DFT results

La₄PtIn₁₂ in Im-3m
functional: DFT-r2SCAN
unit cell volume: 882.6 Å³
number of atoms in the cell: 34

CsPS₂F₂ in Amm2
functional: r2SCAN+rVV10
unit cell volume (12 atoms): 307.6 Å³

Na₁₃Ca₂U₂P₃ in P-3m1
functional: DFT-r2SCAN
unit cell volume: 708.2 Å³
number of formula units Z: 1

ErReSi in Cmcm
functional: DFT-r2SCAN
unit cell volume: 217.3 Å³
number of atoms in the cell: 12

Zr₂TiAu in P4/mmm
functional: DFT-HSE06
unit cell volume: 80.03 Å³
number of formula units Z: 1
volume per atom: 20.01 Å³

GaAl2P3 in P3m1
functional: GFN1-xTB (tight binding)
unit cell volume: 130.6 Å³
number of atoms in the cell: 6
volume per atom: 21.76 Å³

β-GaN
functional: DFT (LDA)
unit cell volume (Z = 4): 88.31 Å³

CuSO4 in Pmn21
functional: SevenNet-l3i5 (machine-learned potential)
unit cell volume: 152.5 Å³
number of atoms in the cell: 12